DFT results

compound, symmetry, system, method, specific surface energy [J m-2]
tetragonal lithium metaborate, -, (110) face, r2SCAN+rVV10, 1.08
monoclinic thionyl difluoride, P21/c, (011) face, r2SCAN+rVV10, 0.15
cubic Zn3Sr4Si3O13, P-43n, (111) face, r²SCAN, 0.85
monoclinic Al2Sr3P4, C2/c, (101) face, r²SCAN, 0.57